Within r²SCAN, tetragonal Zr2GeSiSe2 (P-4m2) is found to have a volume of the conventional unit cell of 113.6 Å³ and a number of formula units Z of 1.
orthorhombic Ba2InSbSe5 (Cmc21) was studied in HSE06+D3, where its volume of the conventional unit cell equals 1029 Å³ and its number of atoms in the cell equals 36.
Within r²SCAN+U, LiNiRuO4 (P2/c) is found to have a volume of the conventional unit cell (Z = 2) of 147.7 Å³ and a volume per atom of 10.55 Å³.
antifluorite potassium telluride was studied in PET-OMAD-S (machine-learned potential), where its volume of the conventional unit cell (Z = 4) equals 530.0 Å³.
orthorhombic MgCd3Hf4Bi4 (Amm2) was studied in PET-OMat-S (machine-learned potential), where its volume of the conventional unit cell equals 607.3 Å³, its number of formula units Z equals 2 and its volume per atom equals 25.30 Å³.
Within PBEsol+D3(BJ), monoclinic GaAlAs2 (Cm) is found to have a volume of the conventional unit cell of 357.8 Å³, a number of formula units Z of 4 and a volume per atom of 22.36 Å³.
Sr6AgN (C2/m) was studied in r²SCAN+rVV10, where its volume of the conventional unit cell equals 629.1 Å³, its number of formula units Z equals 2 and its volume per atom equals 39.32 Å³.
Nb4CN2 (Cmmm) was studied in r²SCAN, where its volume of the conventional unit cell equals 168.8 Å³, its number of formula units Z equals 2 and its volume per atom equals 12.06 Å³.
Within optB86b-vdW, tetragonal CaLiBi (I4/mmm) is found to have a volume of the conventional unit cell (Z = 4) of 326.8 Å³.
Within CHGNet 0.3.0 (machine-learned potential), monoclinic silver ferrite (C2/c) (remark: doubtful: it relaxed to a cell whose proportions differ from the given one's by over 8%) is found to have a volume of the conventional unit cell (Z = 4) of 203.7 Å³.
orthorhombic Cd5ZnSTe5 (Pmm2) was studied in HSE06, where its volume of the conventional unit cell equals 389.2 Å³, its number of atoms in the cell equals 12 and its volume per atom equals 32.43 Å³.
Within r²SCAN, monoclinic yttrium metaborate (C2) is found to have a volume of the conventional unit cell (20 atoms) of 236.8 Å³ and a volume per atom of 11.84 Å³.